Calculated properties

At the r²SCAN level, ruthenium-99 Mössbauer spectra of intermetallic ScRuGa₅ (P4/mmm, No. 123) shows an isomer shift (IS) at the Ru site relative to Ru metal of -0.35 mm/s, a ruthenium nuclear quadrupole coupling e²Qq of 0.07 mm/s, an EFG tensor eigenvalue Vzz for Ru of 0.96 ×10²¹ V/m² and a ruthenium electric field gradient (EFG) asymmetry parameter of 0.00.
At the r²SCAN level, ruthenium-99 Mössbauer spectra of intermetallic ScTiCoRu (F-43m, No. 216) shows an isomer shift (IS) at the Ru site relative to Ru metal of 0.14 mm/s, a ruthenium nuclear quadrupole coupling e²Qq of -0.08 mm/s, an EFG tensor eigenvalue Vzz for Ru of -1.02 ×10²¹ V/m² and a ruthenium electric field gradient (EFG) asymmetry parameter of 0.00.
According to r²SCAN, ruthenium-99 Mössbauer spectra of barium ruthenium iridium oxide (Ba₂RuIr₃O₁₂) (Cm, No. 8) has an isomer shift (IS) at the Ru site relative to Ru metal of 0.09 mm/s, a ruthenium nuclear quadrupole coupling e²Qq of 0.18 mm/s, an EFG tensor eigenvalue Vzz for Ru of 2.32 ×10²¹ V/m² and a ruthenium electric field gradient (EFG) asymmetry parameter of 0.05.
At the r²SCAN level, ruthenium-99 Mössbauer spectra of hafnium ruthenium antimonide (Hf₆RuSb₂) (P-62m, No. 189) shows an isomer shift (IS) at the Ru site relative to Ru metal of 0.27 mm/s, a ruthenium nuclear quadrupole coupling e²Qq of 1.40 mm/s, an EFG tensor eigenvalue Vzz for Ru of 18.1 ×10²¹ V/m² and a ruthenium electric field gradient (EFG) asymmetry parameter of 0.00.
At the r²SCAN level, ruthenium-99 Mössbauer spectra of magnesium ruthenium silicide (MgRuSi₄) (I4/mcm, No. 140) shows an isomer shift (IS) at the Ru site relative to Ru metal of -0.22 mm/s, a ruthenium nuclear quadrupole coupling e²Qq of 0.16 mm/s, an EFG tensor eigenvalue Vzz for Ru of 2.06 ×10²¹ V/m² and a ruthenium electric field gradient (EFG) asymmetry parameter of 0.00.
According to r²SCAN, the 99Ru Mössbauer spectrum of La3Ru2Ga7 (Cmmm) has an isomer shift (IS) at the Ru site relative to Ru metal of -0.31 mm/s, a ruthenium nuclear quadrupole coupling e²Qq of 0.07 mm/s, an EFG tensor eigenvalue Vzz for Ru of 0.85 ×10²¹ V/m² and a ruthenium electric field gradient (EFG) asymmetry parameter of 0.15.
According to r²SCAN, ruthenium-99 Mössbauer spectra of intermetallic Ti₂V₃Ru (R-3m, No. 166) has an isomer shift (IS) at the Ru site relative to Ru metal of 0.42 mm/s, a ruthenium nuclear quadrupole coupling e²Qq of 0.69 mm/s, an EFG tensor eigenvalue Vzz for Ru of 8.90 ×10²¹ V/m² and a ruthenium electric field gradient (EFG) asymmetry parameter of 0.00.
According to r²SCAN, the 99Ru Mössbauer spectrum of V2RuPt (C2/m) has an isomer shift (IS) at the Ru site relative to Ru metal of -0.01 mm/s, a ruthenium nuclear quadrupole coupling e²Qq of -0.17 mm/s, an EFG tensor eigenvalue Vzz for Ru of -2.17 ×10²¹ V/m² and a ruthenium electric field gradient (EFG) asymmetry parameter of 0.29.
According to r²SCAN, the 99Ru Mössbauer spectrum of LaRu3Ga2 (P6/mmm) has an isomer shift (IS) at the Ru site relative to Ru metal of -0.23 mm/s, a ruthenium nuclear quadrupole coupling e²Qq of -0.52 mm/s, an EFG tensor eigenvalue Vzz for Ru of -6.77 ×10²¹ V/m² and a ruthenium electric field gradient (EFG) asymmetry parameter of 0.07.